Simulation summary

With r2SCAN, we obtain for GaMg (space group Pm-3m) a unit cell volume (Z = 1) of 37.10 Å³.